DFT results

Within DFT-HSE06, CoPbRb2F6 (C2/m) is found to have a calculated least direct gap of 5.10 eV and a calculated band gap with spin-orbit coupling of 4.92 eV. Within DFT-HSE06, TbSmS3 (Pnma) (remark: 4f levels left out) is found to have a calculated least direct gap of 1.50 eV. GeSCl (Cm) was studied in DFT-HSE06, where its calculated least direct gap equals 2.64 eV and its calculated band gap with spin-orbit coupling equals 2.41 eV. Within DFT-HSE06, AlSiPo (R-3m) is found to have a calculated least direct gap of 1.43 eV and a calculated band gap with spin-orbit coupling of 1.09 eV. Within DFT-HSE06, SnRuMg (Fdd2) is found to have a calculated least direct gap of 1.11 eV, a calculated band gap with spin-orbit coupling of 0.28 eV and a calculated least direct gap with spin-orbit coupling of 1.08 eV. Au3SbS3 (R3c) was studied in DFT-HSE06, where its calculated least direct gap equals 2.32 eV, its calculated band gap with spin-orbit coupling equals 1.91 eV and its calculated least direct gap with spin-orbit coupling equals 2.11 eV. Within DFT-HSE06, MoErO4F (P21/c) (remark: 4f levels left out) is found to have a calculated least direct gap of 5.37 eV. OsSbSe (P21/c) was studied in DFT-HSE06, where its calculated least direct gap equals 1.93 eV, its calculated band gap with spin-orbit coupling equals 1.63 eV and its calculated least direct gap with spin-orbit coupling equals 1.83 eV.